Simulation summary

CeCl2F6 (P-1)
functional: r2SCAN+rVV10
crystal density: 3.84 g/cm3
energy relative to competing phases: 113 meV atom⁻¹
energy of cohesion: 3.72 eV atom⁻¹

Cs2NaErF6 (Fm-3m)
functional: r2SCAN0
crystal density: 5.27 g/cm3
energy relative to competing phases: -30 meV atom⁻¹